Computed values

* Sn2YCsCl8 (space group P-1): r2SCAN+rVV10 cesium electric field gradient (V_zz) -10.0 ×10²¹ V/m², cesium electric field gradient (EFG) asymmetry parameter 0.81, unsigned quadrupole coupling constant (QCC) of Cs 0.832 MHz, highest zero-field quadrupole resonance frequency of the Cs nuclei 0.166 MHz, yttrium electric field gradient (V_zz) 4.16 ×10²¹ V/m², yttrium electric field gradient (EFG) asymmetry parameter 0.89
* stannite Cu2HgGeTe4 (space group I-42m): HSE06 calculated lowest direct bandgap 0.436 eV, directionally averaged hole effective mass (harmonic mean) 0.115 m₀